Calculated properties

Within r2SCAN, Ti4NiPt3Ge4 (P-43m) is found to have a conventional cell volume (12 atoms) of 202.7 Å³. MoRhNi (P63/mmc) was studied in PET-OMat-S (machine-learned potential), where its conventional cell volume equals 81.14 Å³ and its number of atoms in the cell equals 6.